Calculated properties

crystal  functional  remark  AF thermal conductivity at 300 K [W/m·K]  thermal diffusivity α at 300 K [mm²/s]
amorphous Si94B6 oxynitride with 82% N  r2SCAN+rVV10  a learned potential made the glass; this method failed its lab check; its conductivities tend to be low  1.36  0.668
SiO₂–CaO glass (92 mol% SiO₂, 8 mol% CaO)  r2SCAN+rVV10  a learned potential made the glass; this method failed its lab check; its conductivities tend to be low  0.981  0.562